First-principles data

compound  functional  result
Fd3̄m Si (111)/Pnnm OsSb₂ (010)  r2SCAN+rVV10  d_min (film–substrate) 2.35 Å
Fm3̄m La (100)/P4/nmm LaOBr (001)  r2SCAN+rVV10  d_min (film–substrate) 3.20 Å; dipole-induced potential shift at the interface -0.35 eV